We ran r²SCAN on VZnGa in P4/nmm and found that its mean Bader charge (V) is 0.45 e, its mean Bader charge (Zn) is -0.09 e and its mean Bader charge (Ga) is -0.37 e.